crystal  symmetry  system  method  remark  result
intermetallic Pr5Ir4Sn10  P4/mbm  -  r2SCAN  -  Bader partial charge averaged over Pr sites 1.50 e; Bader partial charge averaged over Ir sites -1.48 e; Bader partial charge averaged over Sn sites -0.16 e
B4PBiSb2  Pmm2  -  r2SCAN  -  formation energy from the elements 0.4 eV per atom
rhombohedral ZnCO3 (10-14) with a tetragonal MgF2 (100) overlayer  -  -  r²SCAN+rVV10  -  W_sep 0.61 J/m^2; shortest nearest-neighbor distance across the interface 2.04 angstrom; interface dipole potential step ΔV 0.55 eV
La2RhZn6  P-3m1  -  r2SCAN  -  CIE L* 81; CIELAB a* -1; CIE b* 3; colour coordinate C* (CIELAB) 3
intermetallic La6CoIn2  C2/m  -  r2SCAN  -  cell volume per atom 32 Å3/atom
intermetallic Sr3Pd  Cmcm  point defect Hf_Sr (14-fold site), on 1 of 18 sublattice sites  SCAN+rVV10  doubtful: it includes the strain energy of another functional's geometry  energy of substitution 1.8 eV
scheelite-type CaZnF4  -  -  r2SCAN  -  G 18 GPa; modulus of elasticity in tension 51 GPa
ZnSnSbAs  Cc  point defect Al_Sn, at the chemical potential limit most favorable to the defect  r²SCAN+rVV10 with HSE06 band edges  -  formation energy ΔEf with the Fermi level at the center of the bandgap 0.18 eV
K2AgSb (potassium silver antimonide)  Cmcm  point defect Sr_K, at the chemical potential limit most favorable to the defect  r²SCAN+rVV10 with HSE06 band edges  -  formation energy ΔEf with the Fermi level at the center of the bandgap 0.34 eV
delafossite AgScO2  R-3m  point defect Sc_Ag, atomic chemical potentials pinned by the products of host decomposition  r²SCAN with HSE06 band edges  -  formation energy at the VBM for charge state +2 2.18 eV; formation energy at the VBM for charge state +1 4.17 eV; formation energy at the VBM for charge state 0 6.67 eV; formation energy at the VBM for charge state -1 10.05 eV; formation energy at the VBM for charge state -2 14.35 eV
CdCN3H6I3  Cc  -  r²SCAN+rVV10  -  calculated band gap 3.2 eV
GaN/Sc0.9Zn0.1O1.45 interface  -  -  r²SCAN with hybrid band edges  a learned potential made the glass; this method failed a lab check: barrier for electrons  electron barrier height 1.75 eV